Computed values

## Lu4Al2O9 (P21/c)
HSE06 results
computed band gap Eg: 5.8 eV

## ZnMnSn2O6 (R3)
r2SCAN+U results
vibrational Helmholtz free energy at 50 K: 63 meV/atom
vibrational Helmholtz free energy at 100 K: 62 meV/atom
vibrational Helmholtz free energy at 200 K: 53 meV/atom
vibrational Helmholtz free energy at 298 K: 36 meV/atom
vibrational Helmholtz free energy at 600 K: -52 meV/atom
vibrational Helmholtz free energy at 1000 K: -225 meV/atom

## In4AsSb3 (Pmm2)
rMS-RPBEl results
formation energy per atom: -0.1 eV/atom

## SbPO4 (Cmcm)
r2SCAN results
splitting of the top two valence bands: 0.00 eV

## Fe3Al (P4/mmm)
r2SCAN results
reflectance at a wavelength of 450 nm: 54 %
reflectance at a wavelength of 550 nm: 54 %
reflectance at a wavelength of 633 nm: 53 %
reflectance at a wavelength of 650 nm: 53 %

## SnB2O3F2 (P31m)
r2SCAN shifted to the HSE06 gap results
long-wavelength limit of the optical refractive index n∞: 1.80
clamped-ion dielectric permittivity ε(∞): 3.24
optical constant n at 589 nm: 1.83
double refraction at long wavelengths: 0.015
589 nm birefringence: 0.017
Abbe coefficient: 39

## Ba2SrAl2SnO9 (P-3m1), +2.25% biaxial strain in the (0001) plane, other dimensions held
r2SCAN results
D(E) averaged from about 0.4 eV below to about 0.4 eV above EF: 0.703 states/eV per atom
energy relative to the unstrained structure: 13.31 meV/atom
average in-plane normal stress (+ tensile, − compressive): 7.752 GPa

## Ba2LaHfO6 (C2/m)
r2SCAN results
nearest-neighbour bond length d(Hf–O): 2.08 Å
nearest-neighbour bond length d(La–O): 2.36 Å
nearest-neighbour bond length d(Ba–O): 2.68 Å

## Cd0.5Zn0.5Se (P63mc), random alloy
r2SCAN+rVV10 results
mixing enthalpy: 11.8 meV/atom
alloy interaction parameter: 0.094 eV per shared site
crystal density: 5.52 g/cm³
(V − V_Vegard)/V_Vegard: -0.3 %

## Na2LiTiF6 (P21/c)
r2SCAN+U results
wavenumber of the lowest optical phonon at the Γ point: 76 cm-1

## PdCuIn2 (P-6m2)
r2SCAN results
computed band gap Eg: 0.0 eV

## Ca3Zn9Ge2 (Immm)
r2SCAN results
optical dielectric constant (real part, 633 nm): -11
imaginary part of the dielectric constant at a wavelength of 633 nm: 23

## La2YBi3 (P-3m1)
r2SCAN+rVV10 results
average atomic basin volume of lanthanum from Bader analysis: 24.9 Å3
average atomic basin volume of yttrium from Bader analysis: 18.0 Å3
average atomic basin volume of bismuth from Bader analysis: 46.6 Å3

## Fe3Te2Se (Cmm2)
HSE06 results
computed smallest direct band-gap energy Eg,dir: 1.09 eV
computed fundamental gap including spin–orbit effects: 1.09 eV

## Pt3Pd3GeSi2 (P-62m)
PET-OMAD-S (machine-learned potential) results
lowest Γ-point phonon frequency excluding acoustic modes (imaginary reported as negative): 38.54 cm-1

## HfTaNiP (P21/m)
r2SCAN results
electronic DOS at the Fermi energy: 0.63 per eV per atom

## erbium monosulfide (Fm-3m)
r2SCAN results
plasma frequency: 7.27 eV
vF,rms: 9.84 ×10⁵ m/s
figure of merit ρ0λ: 9.65 ×10⁻¹⁶ Ω m²

## Fe3Ir5 (Cmmm)
r2SCAN results
crystal density: 17.25 g/cm³
ΔE vs. competing phases: 42 meV/atom
cohesive energy of the solid: 6.32 eV/atom
density of states at the Fermi energy: 0.82 per eV per atom

## GdY2PtAu2In3 (Amm2)
r2SCAN results
electric field gradient (EFG) Vzz at gadolinium nuclei: -3.72 ×10²¹ V/m²
EFG asymmetry (Gd): 0.75
abs(CQ) for Gd: 114 MHz
highest nuclear quadrupole resonance frequency of gadolinium: 62.1 MHz
electric field gradient (EFG) Vzz at yttrium nuclei: -2.01 ×10²¹ V/m²
EFG asymmetry (Y): 0.42

## BiSbOSeS (P4/nmm)
r2SCAN+rVV10 results
mean atomic volume: 22 Å³/atom

## BaMgIn3 (I-4m2), +1% biaxial strain in the (001) plane
HSE06 results
D(E) averaged from about 0.2 eV below to about 0.2 eV above EF: 0.282 states/eV per atom
energy relative to the unstrained structure: 1.503 meV/atom
average in-plane normal stress (+ tensile, − compressive): 0.723 GPa

## C6H17SbN2O5 (P-1)
MACE-MPA-0+D3(BJ) (machine-learned potential) results
arithmetic mean of the Voigt and Reuss shear moduli: 5.29 GPa
Hill-averaged Young's modulus: 14.43 GPa
νH: 0.362

## Ca4S3Cl2 (C2/m)
r2SCAN+rVV10 results
electric field gradient (EFG) Vzz at chlorine nuclei: 2.04 ×10²¹ V/m²
EFG asymmetry (Cl): 0.29
abs(CQ) for Cl: 4.04 MHz
highest nuclear quadrupole resonance frequency of chlorine: 2.05 MHz

## Zr4NbN4 (I4/m)
WC results
D(E) averaged from about 0.2 eV below to about 0.2 eV above EF: 0.354 states/eV per atom